DFT (r2SCAN) predicts that RbTi3PbBi4 intermetallic (P6/mmm, no. 191) has a conventional cell volume of 279.2 Å³ and a number of atoms in the cell of 9.
PET-OMat-S (machine-learned potential) predicts that In4Ga4Al4P11N (Fmm2, no. 42) has a conventional cell volume (Z = 4) of 2063 Å³ and a volume per atom of 21.49 Å³.
DFT (r2SCAN) predicts that MgAl28O42 (magnesium aluminum oxide) (P3, no. 143) has a conventional cell volume of 626.9 Å³ and a number of formula units Z of 1.
BLYP gives mercury thiochromite (Fd-3m, no. 227) a conventional cell volume of 1172 Å³ and a number of formula units Z of 8.